Task: estimate the PET-OMAD-S (machine-learned potential) result for orthorhombic SnCoCuAg (space group Pmmm, no. 47).
Answer: unit cell volume (Z = 1) 57.72 Å³ and volume per atom 14.43 Å³

Q: What does PBEsol give for orthorhombic GaNi₂Y₂ (space group Immm, no. 71)?
A: The unit cell volume (Z = 2) is 178.6 Å³ and the volume per atom is 17.86 Å³.

Q: What does CHGNet 0.3.0 (machine-learned potential) give for BaTiO3 (space group Pm)?
A: The unit cell volume is 67.92 Å³, the number of atoms in the cell is 5 and the volume per atom is 13.58 Å³.

Q: What does PBEsol give for tetragonal IrCeSi₃ (space group I4mm, no. 107)?
A: The unit cell volume (10 atoms) is 171.2 Å³.

Task: estimate the r2SCAN+rVV10 result for tetragonal Ni₄Ru₈VTi₃ (space group I4/mmm, no. 139).
Answer: unit cell volume 412.1 Å³ and number of formula units Z 2

Q: What does PBE give for tetragonal HfS₂ (space group P4₂/nmc, no. 137)?
A: The unit cell volume (Z = 2) is 122.7 Å³ and the volume per atom is 20.45 Å³.

Q: What does r2SCAN give for orthorhombic Zn₄AuRh (space group Immm, no. 71)?
A: The unit cell volume (Z = 2) is 170.2 Å³ and the volume per atom is 14.18 Å³.

Task: estimate the r2SCAN+rVV10 result for AcBiSe (space group I4/mmm).
Answer: unit cell volume (Z = 4) 379.2 Å³

Task: estimate the PBE+U result for monoclinic CoAg₂F₅ (space group C2/c, no. 15).
Answer: unit cell volume (32 atoms) 455.4 Å³ and volume per atom 14.23 Å³

Q: What does optPBE-vdW give for cubic CmNi₂ (space group Fd3̄m, no. 227) (remark: not the ground state)?
A: The unit cell volume is 375.7 Å³ and the number of atoms in the cell is 24.

Task: estimate the RPBE result for orthorhombic perovskite ScNdO₃.
Answer: unit cell volume (Z = 4) 271.2 Å³

Task: estimate the r2SCAN result for pyrite-type PtSb₂ (space group Pa3̄, no. 205).
Answer: unit cell volume (Z = 4) 275.2 Å³

Task: estimate the r2SCAN result for B1 RbF.
Answer: unit cell volume (Z = 4) 179.0 Å³

Task: estimate the r2SCAN+rVV10 result for rhombohedral BiTlSe₂ (space group R3̄m, no. 166).
Answer: unit cell volume (hexagonal axes) 353.8 Å³ and number of atoms in the cell 12

Task: estimate the PBEsol+D3(BJ) result for BaZnPbGa2 (space group Imm2).
Answer: unit cell volume (Z = 2) 232.4 Å³

Task: estimate the r2SCAN result for rhombohedral AlYLu₂O₆ (space group R3̄, no. 148).
Answer: unit cell volume (hexagonal axes) 368.6 Å³, number of formula units Z 3 and volume per atom 12.29 Å³